- In₂O₇Ti₂ (No. 12), +2% biaxial strain in the (001) plane, other dimensions held: DFT (r2SCAN) mean in-plane normal stress in the tension-positive convention 6.193 GPa
- CaGe₃S₄ (No. 6), -1.2% biaxial strain in the (010) plane: DFT (LDA) mean in-plane normal stress in the tension-positive convention -1.073 GPa